Calculated properties

DFT-r2SCAN predicts that CuVTi (#65) has a V/N of 14 Å³/atom.
DFT-r2SCAN predicts that Sc5Ru4Pb (P4/mmm) has a N(EF) of 0.41 per eV per atom.